- trigonal PtPdTe3S [P3m1], isolated sheet, 1-layer: rev-vdW-DF2 energy of cleavage 0.9 J/m²
- monoclinic Sc2CoGaGe [C2/m], -1.5% uniaxial strain parallel to [100]: HSE06 calculated electronic band gap 0.0 eV
- tetragonal MgBeSe2 [I-42d]: r²SCAN total (electronic + ionic) dielectric constant 8
- CuGeO3 [P21/c], (010) surface, 10.1 Å film: HISS maximum atom-resolved spin moment 0.788 μB